{"formula": "GaSr₃P₃", "sg": "Pnma", "xc": "r2SCAN+SOC", "magnitude of the valence-band spin splitting [meV]": 0.00, "valence-band spin-splitting constant [eV Å]": 0.00, "conduction-electron spin splitting [meV]": 0.00, "coefficient α of the linear-in-k spin splitting in the conduction band [eV Å]": 0.00}